Simulation summary

## monoclinic silver bismuth tin sulfide AgBiSn₂S₄ (P2/m)
r²SCAN results
minimum Ag–S interatomic distance: 2.76 angstrom
minimum Bi–S interatomic distance: 2.82 angstrom
minimum Sn–S interatomic distance: 2.84 angstrom

## orthorhombic intermetallic Nb₂VRu₅ (Pbam)
r²SCAN results
minimum V–Ru interatomic distance: 2.48 angstrom
minimum Nb–Ru interatomic distance: 2.60 angstrom

## monoclinic potassium calcium nickel chloride KCaNiCl₆ (C2)
r2SCAN+U+rVV10 results
minimum Ni–Cl interatomic distance: 2.25 angstrom
minimum Ca–Cl interatomic distance: 2.65 angstrom
minimum K–Cl interatomic distance: 3.07 angstrom

## double perovskite calcium magnesium tungstate
r²SCAN results
minimum W–O interatomic distance: 1.92 angstrom
minimum Mg–O interatomic distance: 2.06 angstrom
minimum Ca–O interatomic distance: 2.33 angstrom

## orthorhombic Cu₂MnSiS₄ (Pmn2₁)
r²SCAN results
minimum Si–S interatomic distance: 2.14 angstrom
minimum Cu–S interatomic distance: 2.28 angstrom
minimum Mn–S interatomic distance: 2.40 angstrom

## monoclinic vanadium telluride V₂Te₉ (C2/c)
r2SCAN+rVV10 results
minimum Te–Te interatomic distance: 2.67 angstrom
minimum V–Te interatomic distance: 2.79 angstrom

## triclinic UP₂O₇ (P1)
r2SCAN+U results
minimum P–O interatomic distance: 1.51 angstrom
minimum U–O interatomic distance: 2.23 angstrom

## orthorhombic calcium manganese nitride Ca₃Mn₂N₄ (Pnna)
r²SCAN results
minimum Mn–N interatomic distance: 1.82 angstrom
minimum Ca–N interatomic distance: 2.40 angstrom

## ZnIn6Bi (C2/m)
r²SCAN results
minimum Zn–In interatomic distance: 2.99 angstrom
minimum In–In interatomic distance: 3.02 angstrom
minimum Zn–Bi interatomic distance: 3.05 angstrom

## C28H20N6 (P-1)
r2SCAN+rVV10 results
minimum C–H interatomic distance: 1.08 angstrom
minimum C–N interatomic distance: 1.15 angstrom
minimum C–C interatomic distance: 1.39 angstrom

## tetragonal intermetallic CaLa₂Bi₉ (P4/mmm)
r2SCAN+rVV10 results
minimum Bi–Bi interatomic distance: 3.49 angstrom
minimum Ca–Bi interatomic distance: 3.49 angstrom
minimum La–Bi interatomic distance: 3.49 angstrom

## hexagonal intermetallic TiRhZn₆ (P6̄m2)
r²SCAN results
minimum Zn–Zn interatomic distance: 2.66 angstrom
minimum Ti–Zn interatomic distance: 2.67 angstrom
minimum Rh–Zn interatomic distance: 2.68 angstrom

## YNbO4 (I41/amd)
r²SCAN results
minimum Nb–O interatomic distance: 1.84 angstrom
minimum Y–O interatomic distance: 2.28 angstrom

## orthorhombic manganese iron phosphide MnFe₃P₂ (Pmc2₁)
r²SCAN results
minimum Fe–P interatomic distance: 2.18 angstrom
minimum Mn–P interatomic distance: 2.47 angstrom

## monoclinic Pu₂Cl₂F₃ (C2/m)
r²SCAN results
minimum Pu–F interatomic distance: 2.42 angstrom
minimum Pu–Cl interatomic distance: 2.92 angstrom

## tetragonal intermetallic Ca₃YZn₄ (P4/mmm)
r²SCAN results
minimum Y–Zn interatomic distance: 3.06 angstrom
minimum Ca–Zn interatomic distance: 3.14 angstrom

## orthorhombic cesium titanium bromide Cs₃Ti₂Br₉ (Cmc2₁)
r2SCAN+U+rVV10 results
minimum Ti–Br interatomic distance: 2.49 angstrom
minimum Cs–Br interatomic distance: 3.70 angstrom

## niobium indium carbide MAX phase
r²SCAN results
minimum Nb–C interatomic distance: 2.19 angstrom
minimum Nb–In interatomic distance: 3.04 angstrom

## YbGa2 (P63/mmc)
r²SCAN results
minimum Ga–Ga interatomic distance: 2.61 angstrom
minimum Yb–Ga interatomic distance: 2.96 angstrom

## monoclinic intermetallic Hf₂CoRhBi₂ (Pm)
r²SCAN results
minimum Hf–Co interatomic distance: 2.64 angstrom
minimum Co–Bi interatomic distance: 2.66 angstrom
minimum Hf–Rh interatomic distance: 2.71 angstrom
minimum Rh–Bi interatomic distance: 2.74 angstrom

## C14H13CuN5O2 (P-1)
r2SCAN+rVV10 results
minimum C–H interatomic distance: 1.08 angstrom
minimum N–N interatomic distance: 1.16 angstrom
minimum C–N interatomic distance: 1.29 angstrom
minimum C–O interatomic distance: 1.30 angstrom
minimum C–C interatomic distance: 1.37 angstrom
minimum Cu–N interatomic distance: 1.92 angstrom

## trigonal potassium lead copper fluoride K₃PbCu₂F₉ (P3̄m1)
r²SCAN results
minimum Cu–F interatomic distance: 1.99 angstrom
minimum Pb–F interatomic distance: 2.38 angstrom
minimum K–F interatomic distance: 2.74 angstrom

## cubic intermetallic MgCuAg₂ (Fm3̄m)
r²SCAN results
minimum Cu–Ag interatomic distance: 2.74 angstrom
minimum Mg–Ag interatomic distance: 2.74 angstrom

## trigonal (CH₃NH₃)₂KRuBr₆ (P3̄m1)
r2SCAN+rVV10 results
minimum N–H interatomic distance: 1.03 angstrom
minimum C–H interatomic distance: 1.09 angstrom
minimum Ru–Br interatomic distance: 2.53 angstrom
minimum K–Br interatomic distance: 3.16 angstrom

## hexagonal intermetallic CaNi₃Zn₂ (P6/mmm)
r²SCAN results
minimum Ni–Zn interatomic distance: 2.43 angstrom
minimum Ca–Zn interatomic distance: 2.95 angstrom

## tetragonal intermetallic Cu₈Au (I4/mmm)
r²SCAN results
minimum Cu–Cu interatomic distance: 2.48 angstrom
minimum Cu–Au interatomic distance: 2.63 angstrom

## tetragonal intermetallic Rh₄AuIn₃ (P4/mmm)
r²SCAN results
minimum Rh–In interatomic distance: 2.75 angstrom
minimum Rh–Au interatomic distance: 2.78 angstrom

## monoclinic lithium nickel tungsten oxide Li₄NiWO₆ (C2)
r2SCAN+U results
minimum W–O interatomic distance: 1.92 angstrom
minimum Li–O interatomic distance: 2.06 angstrom
minimum Ni–O interatomic distance: 2.06 angstrom

## orthorhombic NbOF₃ (niobium oxide trifluoride) (Immm)
r2SCAN+rVV10 results
minimum Nb–F interatomic distance: 1.88 angstrom
minimum Nb–O interatomic distance: 1.91 angstrom

## cubic intermetallic Zn₇Ga (Fm3̄m)
r²SCAN results
minimum Zn–Ga interatomic distance: 2.75 angstrom
minimum Zn–Zn interatomic distance: 2.75 angstrom

## orthorhombic intermetallic Mg₂Au₃Zn₅ (Cmc2₁)
r²SCAN results
minimum Zn–Zn interatomic distance: 2.51 angstrom
minimum Au–Zn interatomic distance: 2.54 angstrom
minimum Mg–Zn interatomic distance: 2.78 angstrom
minimum Mg–Au interatomic distance: 2.79 angstrom

## orthorhombic tungsten cobalt boride W₃CoB₄ (Pmm2)
r²SCAN results
minimum B–B interatomic distance: 1.82 angstrom
minimum Co–B interatomic distance: 2.11 angstrom
minimum W–B interatomic distance: 2.22 angstrom